Calculated properties

DFT-LDA gives Si$_2$Ge$_3$C (Imm2, no. 44) a unit cell volume of 206.0 Å³ and a number of atoms in the cell of 12.
PET-OMat-S (machine-learned potential) gives Ga$_4$Al$_3$P$_6$As (R3m, no. 160) a unit cell volume (hexagonal axes, 42 atoms) of 892.4 Å³.
PET-OMAD-S (machine-learned potential) gives Mg$_2$Cd$_3$STe$_4$ (Cm, no. 8) a unit cell volume of 629.7 Å³ and a number of formula units Z of 2.
DFT (PBE) predicts that HfZrN (Cmmm, no. 65) has a unit cell volume (12 atoms) of 190.2 Å³.
MACE-MPA-0 (machine-learned potential) gives SrCaSc$_2$Sb$_2$O$_2$ (Pmm2, no. 25) a unit cell volume of 199.9 Å³ and a number of formula units Z of 1.
DFT (PBE) gives Si a unit cell volume of 163.6 Å³ and a number of atoms in the cell of 8.
DFT (PBEsol) predicts that InP has a unit cell volume (8 atoms) of 202.6 Å³ and a volume per atom of 25.32 Å³.
r2SCAN+U predicts that RbNiO$_2$ (I$\bar{4}$2d, no. 122) has a unit cell volume of 256.6 Å³ and a number of formula units Z of 4.
r2SCAN meta-GGA gives Rb$_4$CrSe$_3$ (Cc, no. 9) a unit cell volume of 1214 Å³ and a number of formula units Z of 4.
HSE06 hybrid DFT predicts that CdZr$_3$O (Cmcm, no. 63) has a unit cell volume (20 atoms) of 362.4 Å³.
GAM predicts that ordered TiTa$_{0.5}$Nb$_{0.5}$CoAl$_5$ (I4/mmm, no. 139) has a unit cell volume of 475.6 Å³ and a number of atoms in the cell of 32.
DFT (PBE) gives Ca$_3$ZrTi$_2$O$_9$ (P4/mmm, no. 123) a unit cell volume (Z = 1) of 190.4 Å³.
r2SCAN meta-GGA predicts that CsTh$_6$Al$_7$Ge$_2$Si$_9$ (Amm2, no. 38) has a unit cell volume (50 atoms) of 1094 Å³ and a volume per atom of 21.88 Å³.
PET-OMat-S (machine-learned potential) gives ordered Ta$_{0.5}$Nb$_{0.5}$P (P$\bar{6}$m2, no. 187) a unit cell volume (4 atoms) of 78.08 Å³.
r2SCAN meta-GGA gives Pb$_3$Zr$_2$TiO$_9$ (Cm, no. 8) a unit cell volume of 420.9 Å³ and a number of atoms in the cell of 30.
PET-OMat-S (machine-learned potential) gives ZnGeN$_2$ (P3m1, no. 156) a unit cell volume (4 atoms) of 47.84 Å³.